Calculated properties

MgRu2Sb2 in I4/mmm
functional: r2SCAN meta-GGA
energy above hull (E_hull): 311 meV atom⁻¹
cohesive energy E_c: 3.87 eV per atom
DOS at E_F: 0.37 per eV per atom
unrenormalised electronic heat capacity coefficient: 4.35 mJ/(mol K²)
ρ: 7.46 g cm⁻³
spin-orbit-corrected formation energy per atom: 0.012 eV per atom

Ag1 Mn2 Sc6 in Immm, No. 71
functional: r2SCAN meta-GGA
energy above hull (E_hull): 74 meV atom⁻¹
cohesive energy E_c: 3.76 eV per atom
DOS at E_F: 0.94 per eV per atom
unrenormalised electronic heat capacity coefficient: 19.89 mJ/(mol K²)
ρ: 4.22 g cm⁻³